Sm3GaO6 (Cmc21), at 300 K by r2SCAN => intragrain lattice thermal conductivity along a for a grain size of 100 nm 2.9 W m⁻¹ K⁻¹, intragranular κ_lat along the b axis (grain size 100 nm) 2.6 W m⁻¹ K⁻¹, lattice contribution to the thermal conductivity along c within one grain of size 100 nm 3.8 W m⁻¹ K⁻¹
Ba3Al2N4 (Pnna), at 600 K by r2SCAN => intragrain lattice thermal conductivity along a for a grain size of 100 nm 0.93 W m⁻¹ K⁻¹, intragranular κ_lat along the b axis (grain size 100 nm) 3.5 W m⁻¹ K⁻¹, lattice contribution to the thermal conductivity along c within one grain of size 100 nm 0.92 W m⁻¹ K⁻¹
Ba2S2SiTe2 (P21/m), evaluated at temperature T = 600 K by r²SCAN+rVV10 => intragrain lattice thermal conductivity along a for a grain size of 100 nm 0.52 W m⁻¹ K⁻¹, intragranular κ_lat along the b axis (grain size 100 nm) 0.84 W m⁻¹ K⁻¹, lattice contribution to the thermal conductivity along c within one grain of size 100 nm 0.56 W m⁻¹ K⁻¹
chalcopyrite MgSnAs2 (I-42d), at 600 K by r²SCAN+rVV10 => intragrain lattice thermal conductivity along a for a grain size of 100 nm 2.8 W m⁻¹ K⁻¹, intragranular κ_lat along the b axis (grain size 100 nm) 2.8 W m⁻¹ K⁻¹, lattice contribution to the thermal conductivity along c within one grain of size 100 nm 2.9 W m⁻¹ K⁻¹
As3Ca2CuZn2 (P63/mmc), evaluated at temperature T = 300 K by r2SCAN => intragrain lattice thermal conductivity along a for a grain size of 100 nm 3.3 W m⁻¹ K⁻¹, intragranular κ_lat along the b axis (grain size 100 nm) 3.3 W m⁻¹ K⁻¹, lattice contribution to the thermal conductivity along c within one grain of size 100 nm 1.3 W m⁻¹ K⁻¹
GaInS4Zn (I-4), evaluated at temperature T = 300 K by r2SCAN => intragrain lattice thermal conductivity along a for a grain size of 100 nm 3.9 W m⁻¹ K⁻¹, intragranular κ_lat along the b axis (grain size 100 nm) 3.9 W m⁻¹ K⁻¹, lattice contribution to the thermal conductivity along c within one grain of size 100 nm 5.3 W m⁻¹ K⁻¹
GdY15O24 (C2), at 600 K by r2SCAN => intragrain lattice thermal conductivity along a for a grain size of 100 nm 3.5 W m⁻¹ K⁻¹, intragranular κ_lat along the b axis (grain size 100 nm) 3.6 W m⁻¹ K⁻¹, lattice contribution to the thermal conductivity along c within one grain of size 100 nm 3.6 W m⁻¹ K⁻¹
monoclinic Lu2O3 (C2/m), evaluated at temperature T = 300 K by r2SCAN => intragrain lattice thermal conductivity along a for a grain size of 100 nm 2.9 W m⁻¹ K⁻¹, intragranular κ_lat along the b axis (grain size 100 nm) 4.5 W m⁻¹ K⁻¹, lattice contribution to the thermal conductivity along c within one grain of size 100 nm 3.0 W m⁻¹ K⁻¹